Calculated properties

Within r²SCAN, AcLiNH (P4/nmm, #129) is found to have an electron effective mass of 0.39 m_e.